Crystal  Symmetry  Functional  Density [g/cm³]  Mean distance to the nearest neighbour [Å]  Lattice constant a [Å]  Lattice constant b [Å]  Lattice constant c [Å]  Mean distance from the Li site to its 2 nearest neighbours [Å]
orthorhombic NaLiSe  Cmme, orthorhombic  DFT (PBEsol)  2.351  2.565  6.804  6.926  6.530  2.402